Compound & Space group & Functional & Remark & Total spin moment [μB/formula unit] \\
\hline
hexagonal Zr$_2$N$_2$Se & P6$_3$/mmc & DFT-r2SCAN & - & 0.00 \\
ilmenite NiTiO3 & R-3 & PBE0 & in its own antiferromagnetic order & 0.00 \\
tetragonal TiPdSb & P4/nmm & DFT-PBE & - & 0.00 \\
orthorhombic Cd$_2$MnPN$_4$ & Fmm2 & WC & - & 0.00 \\